DFT results

- spinel CuRh₂Se₄: r2SCAN cell volume (Z = 8) 1094 Å³
- Ba₄GeBr₄ in C2/m: r²SCAN+rVV10 unit cell volume (Z = 2) 684.2 Å³
- Ca₅ZnO₆ in C2/m: r2SCAN cell volume V (Z = 2) 313.0 Å³
- Ru2PdNiSi4 in Pm: PET-OMat-S (machine-learned potential) unit cell volume 108.9 Å³, number of atoms in the cell 8
- ZrVSe₄ in P2/m: rev-vdW-DF2 unit cell volume (Z = 1) 133.5 Å³
- Sc₃AsS₃ in Pc: r2SCAN volume of the conventional unit cell 297.6 Å³, number of formula units Z 2, volume per atom 21.26 Å³
- LiCuSn in F4̄3m: PBEsol unit cell volume 215.8 Å³, number of formula units Z 4
- AuScO2 in R-3m: HSE06 unit cell volume (hexagonal axes, 12 atoms) 165.9 Å³
- LiLa₂AuO₂Se₂ in P4̄m2: MACE-MPA-0 (machine-learned potential) unit cell volume (Z = 1) 155.3 Å³, volume per atom 19.41 Å³
- La₃Ni₂Au₂ in C2/m: HSE06 unit cell volume 336.9 Å³, number of formula units Z 2
- InAlSiSe₄ in I4̄: r2SCAN volume of the unit cell 395.1 Å³, number of formula units Z 2
- MgHgTe₂ in P3m1: PET-MAD-S 1.6 (machine-learned potential) cell volume V 277.8 Å³, number of formula units Z 2
- SrPtAu4 in P-6m2: r2SCAN unit cell volume 126.2 Å³, number of atoms in the cell 6
- ordered Mg₀.₅Zn₀.₅O in P3m1: r2SCAN conventional cell volume (4 atoms) 47.23 Å³
- YGa in Cmcm: PBEsol volume of the conventional unit cell (8 atoms) 185.3 Å³, volume per atom 23.16 Å³
- Pb7SnTe8 in Fm-3m: r2SCAN cell volume V (Z = 4) 2214 Å³
- W2Mo in Fmmm: EAM (force field) unit cell volume (12 atoms) 190.1 Å³
- ordered PbZr₀.₅Ti₀.₅O₃ in Cm: r²SCAN+rVV10 volume of the conventional unit cell (20 atoms) 272.6 Å³
- Ba₂Ir₃Pt in R3̄m: r2SCAN volume of the unit cell (hexagonal axes) 369.8 Å³, number of atoms in the cell 18
- Li₃AcP₂ in P3̄m1: SCAN+rVV10 cell volume V 112.0 Å³, number of atoms in the cell 6
- crocoite (lead(II) chromate): BLYP cell volume 406.1 Å³, number of atoms in the cell 24
- Y₂Lu₂O in P4/mmm: MACE-MPA-0 (machine-learned potential) unit cell volume 118.8 Å³, number of atoms in the cell 5
- Cu₅AuGa₂Al₄O₁₂ in P2/m: r2SCAN volume of the conventional unit cell (24 atoms) 249.6 Å³
- TiPd₅Sb in P4/mmm: PET-OMat-S (machine-learned potential) unit cell volume 119.2 Å³, number of atoms in the cell 7, volume per atom 17.03 Å³